{"formula": "In2SiGeS6", "sg": "Cm", "xc": "rVV10", "mean Si–neighbor distance (4 nearest neighbors) [Å]": 2.193}